Crystal  Symmetry  Case  Theory  Remark  net spin magnetic moment per cell [Bohr magnetons]  Maximum local spin moment [Bohr magnetons]
trigonal RaCd2P2  P-3m1  germanium substituting for phosphorus, 1 in 12  r2SCAN  doubtful: the moment doesn't fit the electron count, so bands are partly filled on this k-mesh  0.555  0.101